Calculated properties

crystal & space group & functional & electron polaron level depth (E$_{CBM}$ − ε$_{pol}$) [eV] & E$_{ST}$ (electron) [eV] & Y-site electron polaron level below the conduction band edge [eV] \\
\hline
Y6WO12 & R-3 & r²SCAN & 1.84 & 0.87 & 0.00 \\